First-principles data

Q: What does DFT-r2SCAN give for MgHf2Pt4Zn [No. 166] ([0001] axis strained uniaxially by +1.2%)?
A: The mean ε_trans is -0.439 %.

Task: estimate the r2SCAN+D3(BJ) result for tetradymite-type Bi2Te2Se ([1-100] axis strained uniaxially by -3%).
Answer: mean ε_trans 0.992 %